{"formula": "UNi5Si3", "sg": "P4/mmm, No. 123", "xc": "HSE03", "remark": "another spin order may be lower", "magnetic moment [μB per formula unit]": 3.54}
{"formula": "SrV3NSe4", "sg": "C2/m, No. 12", "xc": "DFT (r2SCAN)", "magnetic moment [μB per formula unit]": 0.00}
{"formula": "Co3Ag3Al2", "sg": "Fmmm, No. 69", "xc": "DFT-PBEsol", "remark": "another spin order may be lower", "magnetic moment [μB per formula unit]": 2.59}
{"formula": "Cu5FeO4", "sg": "I-4m2, No. 119", "xc": "hybrid DFT (HSE06)", "magnetic moment [μB per formula unit]": 0.00}
{"formula": "RhAg8Ge8Si7P24", "sg": "Cm", "xc": "DFT (r2SCAN)", "magnetic moment [μB per formula unit]": 0.00}
{"formula": "LaAgF4", "sg": "P4/mmm, No. 123", "xc": "DFT (r2SCAN)", "magnetic moment [μB per formula unit]": 0.00}
{"formula": "BiRhTi4Sn14O40", "sg": "P-1, No. 2", "xc": "r2SCANh", "magnetic moment [μB per formula unit]": 0.00}
{"formula": "CsVF6", "sg": "P4_2/mcm, No. 132", "xc": "PBE+U", "magnetic moment [μB per formula unit]": 0.00}
{"formula": "Sr2UNpO6", "sg": "P2_1/c, No. 14", "xc": "r2SCAN+U", "magnetic moment [μB per formula unit]": 5.0}
{"formula": "SmVO3", "sg": "Pnma", "xc": "DFT-PBEsol", "remark": "other calculations of this phase find no net moment", "magnetic moment [μB per formula unit]": 6.21}
{"formula": "SrMgTl", "sg": "Imm2, No. 44", "xc": "DFT (r2SCAN)", "magnetic moment [μB per formula unit]": 0.00}
{"formula": "SrRh2Ge4", "sg": "P2_1/c, No. 14", "xc": "DFT (r2SCAN)", "magnetic moment [μB per formula unit]": 0.00}
{"formula": "ScNiP2", "sg": "P4/nmm, No. 129", "xc": "DFT (r2SCAN)", "magnetic moment [μB per formula unit]": 0.00}
{"formula": "SrV3O7", "sg": "Pmmn, No. 59", "xc": "DFT (r2SCAN)", "remark": "other calculations of this phase find no net moment", "magnetic moment [μB per formula unit]": 3.00}
{"formula": "LuNi2In", "sg": "Fm-3m", "xc": "DFT (r2SCAN)", "magnetic moment [μB per formula unit]": 0.00}
{"formula": "Hf3CN", "sg": "R3m, No. 160", "xc": "r2SCAN+rVV10", "magnetic moment [μB per formula unit]": 0.00}
{"formula": "Ac2ScAlO6", "sg": "R-3, No. 148", "xc": "DFT (r2SCAN)", "magnetic moment [μB per formula unit]": 0.00}
{"formula": "Mn16TeS15", "sg": "I-43m, No. 217", "xc": "hybrid DFT (HSE06)", "magnetic moment [μB per formula unit]": 0.00}
{"formula": "BaIrAs3", "sg": "I4mm, No. 107", "xc": "DFT (r2SCAN)", "magnetic moment [μB per formula unit]": 0.00}
{"formula": "Ir2Co4PtGeSi4", "sg": "I4mm, No. 107", "xc": "DFT-PBEsol", "remark": "another spin order may be lower", "magnetic moment [μB per formula unit]": 1.72}
{"formula": "Pu4Sb3P", "sg": "Pm-3m, No. 221", "xc": "HSE12s", "remark": "another spin order may be lower", "magnetic moment [μB per formula unit]": 20.08}
{"formula": "MgSc2Te4", "sg": "R-3m, No. 166", "xc": "r2SCAN+rVV10", "magnetic moment [μB per formula unit]": 0.00}
{"formula": "Al3ReO6", "sg": "R-3, No. 148", "xc": "DFT (r2SCAN)", "magnetic moment [μB per formula unit]": 0.00}
{"formula": "Rh2AlGe2", "sg": "P-3m1, No. 164", "xc": "DFT-PBEsol", "magnetic moment [μB per formula unit]": 0.00}